First-principles data

At the PET-OMat-S (machine-learned potential) level, hexagonal MgCo<sub>5</sub> (P-62m) shows a volume of the unit cell of 70.84 Å³ and a number of atoms in the cell of 6. According to PBE+D3, orthorhombic CsCu<sub>2</sub>Br<sub>3</sub> (Cmcm) (remark: doubtful: it relaxed to a cell whose proportions differ from the given one's by over 8%) has a unit-cell volume (Z = 4) of 711.3 Å³. According to DFT-r2SCAN, trigonal Rb<sub>2</sub>EuF<sub>6</sub> (P-3m1) has a unit cell volume of 161.5 Å³ and a number of formula units Z of 1. At the MS2 level, La2CuGe (Fm-3m) shows a cell volume of 395.3 Å³ and a number of formula units Z of 4.